Formula, Space group, Method, CBM effective mass [m_0]
C12H16CdN2O8, #12, rVV10, 2.08
Rb2NaRhH6, #164, DFT-r2SCAN, 0.95
Zn3SnHg2S6, #1, DFT-PBEsol, 0.31
V3O6(AsO4), #115, r2SCAN+rVV10, 6.30